{"compound": "TmMoO4F", "space_group": "P21/c, monoclinic", "method": "the Bethe-Salpeter equation for an X-ray absorption spectrum (on r2SCAN's bands)", "σ_abs at the first O K-edge XAS peak (BSE) [Mb]": 2.07}